First-principles data

orthorhombic NdIrGe(101) (Pnma, #62)
functional: r2SCAN meta-GGA
workfunction: 2.63 eV

C15 LuFe2(110), half a layer of Fe termination above LuFe
functional: r2SCAN meta-GGA
workfunction: 3.62 eV

orthorhombic La5Ti5O17(010) (Pnnm, #58), O termination above LaO
functional: r2SCAN meta-GGA
workfunction: 3.28 eV

LaCrAs2, (11-20) surface slab, about 8 Å thick (on the ordered crystal's own axes)
functional: r2SCAN meta-GGA
workfunction: 3.63 eV

CaCu2Si (P63/mmc), (0001) surface
functional: r2SCAN meta-GGA
workfunction: 2.70 eV

Cu3AsSe3S (Cm), (001) surface, ending in half a plane of Cu over 2 Se
functional: r2SCAN meta-GGA
workfunction: 4.84 eV

tetragonal Ca2IrIn8(101) (P4/mmm, #123)
functional: r2SCAN meta-GGA
workfunction: 3.63 eV

tetragonal CeAg2Ge2(001) (I4/mmm, #139), half a layer of Ag termination above Ge
functional: r2SCAN meta-GGA
workfunction: 3.80 eV